{"formula": "Ba3(BO3)2 (barium orthoborate)", "sg": "R-3c", "xc": "HSE06 hybrid DFT", "theoretical direct gap Eg^dir [eV]": 6.08, "theoretical electronic band gap Eg with SOC included [eV]": 6.02}
{"formula": "Ag3CaMg9", "sg": "C2/m", "xc": "r2SCAN meta-GGA", "L* value": 90, "CIELAB a*": 1, "CIELAB b*": 2, "metric chroma C*ab": 2}
{"formula": "AlBi4InSr2", "sg": "Pmma", "xc": "DFT-LDA", "remark": "doubtful: it includes the strain energy of another functional's geometry", "heat of formation [eV/atom]": -0.41}
{"formula": "BaPbF6 (barium hexafluoroplumbate)", "sg": "R-3m", "xc": "HLE16", "direction-averaged optical dielectric constant": 2.244, "isotropically averaged refractive index n(λ → ∞)": 1.498, "Δn (ne − no)": 0.055}
{"formula": "La2Pd4AgZn3", "sg": "P-4m2", "xc": "r2SCAN meta-GGA", "L* value": 77, "CIELAB a*": 6, "CIELAB b*": 4, "metric chroma C*ab": 7}
{"formula": "Cu2CdSiTe2Se2", "sg": "Fmm2", "case": "Mg on Cu's site, in the growth that favours it most", "xc": "r2SCAN+rVV10 with HSE06 band edges", "formation energy at the VBM for charge state +1 [eV]": 0.46, "formation energy at the VBM for charge state 0 [eV]": 1.63}
{"formula": "CuNiMnTe3", "sg": "P21/m", "xc": "r2SCAN+rVV10", "Cu 3d contribution to N(EF) in states per eV per Cu atom": 0.11, "Ni 3d contribution to N(EF) in states per eV per Ni atom": 0.80, "Mn 3d contribution to N(EF) in states per eV per Mn atom": 0.24, "Te 5s contribution to N(EF) in states per eV per Te atom": 0.009, "Te 5p contribution to N(EF) in states per eV per Te atom": 0.44}
{"formula": "NiSO4 (nickel sulfate)", "sg": "P2_1/m", "case": "calculated at 300 K", "xc": "r2SCAN+U+rVV10", "median velocity of phonons carrying heat along the worst-conducting direction [km s⁻¹]": 1.7, "median lifetime of heat-carrying phonons along the direction of lowest thermal conductivity [ps]": 14}